Formula; Symmetry; Method; Remark; Total magnetic moment [μB/formula unit]
GdCu2AlCr8S16; P-4m2; r²SCAN; -; 0.00
AgMg2AlS4; I-42m; r²SCAN; -; 0.00
TlLaF6; P2_1/m; r²SCAN; -; 0.00
ScZr2Co3; P-3m1; r²SCAN; -; 2.20
Ni3O4; Fd-3m; r²SCAN; -; 0.00
Sc4CoZnAlGa; R3m; WC; another spin order may be lower; 0.66
CrCu3; Pm-3m; HSE06; -; 0.00
Bi5Sn2O12; C2/m; r²SCAN; the magnetic order is undecided; 0.95